DFT results

HSE06 with spin–orbit coupling predicts that electrons as charge carriers in MgZn₂WN₄ (I-42m) has a (S²σ/τ)_max at T = 300 K of 5.1 ×10¹⁰ W/(m K² s), a (S²σ/τ)_max at T = 600 K of 18 ×10¹⁰ W/(m K² s) and a (S²σ/τ)_max at T = 900 K of 34 ×10¹⁰ W/(m K² s).

HSE06 with spin–orbit coupling gives electrons as charge carriers in CaWO₄ (I4₁/a) a thermopower S with 1e+18 carriers/cm³ at 300 K of -658 uV/K, a thermopower S with 1e+19 carriers/cm³ at 300 K of -460 uV/K, a thermopower S with 1e+20 carriers/cm³ at 300 K of -266 uV/K and a thermopower S with 1e+21 carriers/cm³ at 300 K of -108 uV/K.

r2SCAN predicts that TmWO₄Br (P-1) has a wavenumber ν̃ of the most intense IR line of 736 cm^-1, an infrared intensity I_IR of the strongest IR-active phonon of 1249 km/mol, a total IR intensity of 5075 km/mol and a wavenumber of the highest-lying longitudinal polar phonon of 1005 cm^-1.

PET-OMat-S (machine-learned potential) gives the (100) surface plane of SrNi₂Si₂N (I4/mmm) (5.7 Å film) a specific surface energy of 1.31 J/m2.

r2SCAN predicts that Y₃Ag (Pnma) has an E_f of -0.13 eV/atom.

r2SCAN gives HfPd₆In₅ (Cmmm) an E_f of -0.62 eV/atom.

HSE12 gives MnFeCo3PtNi2 (P2/m) a magnetic moment per atom of 1.89 μB/atom.

r2SCAN gives V₅CrMn₄ (P4/mmm) a plasma frequency of 3.61 eV, a Fermi-surface rms average of v_F of 3.87 ×10⁵ m/s, a ρλ of 16.4 ×10⁻¹⁶ Ω m², a minimum plasma frequency of 3.14 eV, a maximum plasma frequency of 3.83 eV and an electrical resistivity times electron mean free path (ρ·λ) for transport along the best axis of 14.4 ×10⁻¹⁶ Ω m².